## Ni5O8 (R-3m)
r2SCAN+U results
unit cell volume (hexagonal axes): 399.8 Å³
number of formula units Z: 3
volume per atom: 10.25 Å³